Na2O3Sn2 (space group I2_13, cubic), element: Na; a learned potential, harmonic, on a structure that the potential relaxed and DFT didn't; upper-to-lower edge frequency ratio of the lowest phonon band gap (machine-learning potential, 1 if no gap): 1.05; zero-point energy from a machine-learned potential: 42.1 meV per atom; harmonic lattice entropy at 298 K from ML force field phonons: 214.2 J/(mol K); sodium phonon band centre from a machine-learned interatomic potential: 155 cm-1; rms displacement of Na along one axis at 298 K from a machine-learned potential: 0.139 Å
Sr2AsF (space group Pnma); PET-MAD, harmonic (on a structure that the potential relaxed and DFT didn't); upper-to-lower edge frequency ratio of the lowest phonon band gap (machine-learning potential, 1 if no gap): 1.11; zero-point energy from a machine-learned potential: 28.4 meV per atom; harmonic lattice entropy at 298 K from ML force field phonons: 146.8 J/(mol K); harmonic heat capacity at 298 K by a learned potential: 94.4 J/(mol K)
I3SrTl (space group R3c, rhombohedral); a learned potential, harmonic, on a structure that the potential relaxed and DFT didn't; upper-to-lower edge frequency ratio of the lowest phonon band gap (machine-learning potential, 1 if no gap): 1.14; zero-point energy from a machine-learned potential: 12.2 meV per atom; harmonic lattice entropy at 298 K from ML force field phonons: 294.0 J/(mol K)
AgCs2F6Ga (space group Fm-3m, cubic); a learned potential, harmonic, on a structure that the potential relaxed and DFT didn't; upper-to-lower edge frequency ratio of the lowest phonon band gap (machine-learning potential, 1 if no gap): 1.07; zero-point energy from a machine-learned potential: 39.1 meV per atom; harmonic lattice entropy at 298 K from ML force field phonons: 323 J/(mol K)
zirconium nitride iodide (ZrNI) (space group P2_1/m, monoclinic); PET-MAD, harmonic (on a structure that the potential relaxed and DFT didn't); upper-to-lower edge frequency ratio of the lowest phonon band gap (machine-learning potential, 1 if no gap): 1.13; zero-point energy from a machine-learned potential: 49.8 meV per atom; harmonic lattice entropy at 298 K from ML force field phonons: 92.4 J/(mol K); harmonic heat capacity at 298 K by a learned potential: 62.4 J/(mol K)
O4PbRb3Sc2 (space group P1, triclinic); a learned potential, harmonic, on a structure that the potential relaxed and DFT didn't; upper-to-lower edge frequency ratio of the lowest phonon band gap (machine-learning potential, 1 if no gap): 1; zero-point energy from a machine-learned potential: 46.8 meV per atom; harmonic lattice entropy at 298 K from ML force field phonons: 312 J/(mol K)
dititanium monoxide (Ti2O) (space group Pnnm, orthorhombic); a learned potential, harmonic, on a structure that the potential relaxed and DFT didn't; upper-to-lower edge frequency ratio of the lowest phonon band gap (machine-learning potential, 1 if no gap): 1.17; zero-point energy from a machine-learned potential: 61.7 meV per atom; harmonic lattice entropy at 298 K from ML force field phonons: 53.7 J/(mol K)
Lu6Os3Y (space group P4/mmm, tetragonal), element: Y; a learned potential, harmonic, on a structure that the potential relaxed and DFT didn't; upper-to-lower edge frequency ratio of the lowest phonon band gap (machine-learning potential, 1 if no gap): 1; zero-point energy from a machine-learned potential: 20.5 meV per atom; harmonic lattice entropy at 298 K from ML force field phonons: 426 J/(mol K); yttrium phonon band centre from a machine-learned interatomic potential: 95 cm-1
Al2GaSc (space group P4/mmm, tetragonal); a learned potential, harmonic, on a structure that the potential relaxed and DFT didn't; upper-to-lower edge frequency ratio of the lowest phonon band gap (machine-learning potential, 1 if no gap): 1; zero-point energy from a machine-learned potential: 39.2 meV per atom; harmonic lattice entropy at 298 K from ML force field phonons: 109.2 J/(mol K)
orthorhombic ZnGeN2 (space group Pna21), element: Ge; a learned potential, harmonic, on a structure that the potential relaxed and DFT didn't; upper-to-lower edge frequency ratio of the lowest phonon band gap (machine-learning potential, 1 if no gap): 1.34; zero-point energy from a machine-learned potential: 79.5 meV per atom; harmonic lattice entropy at 298 K from ML force field phonons: 65.6 J/(mol K); germanium phonon band centre from a machine-learned interatomic potential: 290 cm-1; rms displacement of Ge along one axis at 298 K from a machine-learned potential: 0.053 Å
Ba2O5Sc2 (space group P4/mmm, tetragonal); PET-MAD, harmonic (on a structure that the potential relaxed and DFT didn't); upper-to-lower edge frequency ratio of the lowest phonon band gap (machine-learning potential, 1 if no gap): 1.09; zero-point energy from a machine-learned potential: 51.6 meV per atom; harmonic lattice entropy at 298 K from ML force field phonons: 226.8 J/(mol K); harmonic heat capacity at 298 K by a learned potential: 188.1 J/(mol K)
TlCaF3 (space group C2/m); a learned potential, harmonic, on a structure that the potential relaxed and DFT didn't; upper-to-lower edge frequency ratio of the lowest phonon band gap (machine-learning potential, 1 if no gap): 1; zero-point energy from a machine-learned potential: 37.7 meV per atom; harmonic lattice entropy at 298 K from ML force field phonons: 160.0 J/(mol K)